DFT results

PBEsol run on ordered Sc0.5Al0.5N (C2/m, No. 12) finished: lowest zone-center optical phonon frequency (negative if imaginary) = 209.9 cm^-1, average linear CTE at 300 K = 5.989 10⁻⁶/K, mode-averaged Grüneisen parameter at T = 300 K = 1.308, isobaric heat capacity at 300 K = 35.12 J/(mol K), third-law entropy at 298.15 K = 26.82 J/(mol K)